DFT results

Compound & Symmetry & Method & Result \\
\hline
Cs3AuCl2 & I4/mmm & MACE-MPA-0 (machine-learned potential) & lowest optical phonon at the zone centre (negative if imaginary) 20.56 cm⁻¹ \\
Pr2Co14Al3 & No. 166 & r²SCAN & field gradient Vzz (Al) 2.19 ×10²¹ V/m²; field gradient's asymmetry (Al) 0.44; quadrupole coupling size (Al) 7.77 MHz; highest NQR line (Al) 2.25 MHz \\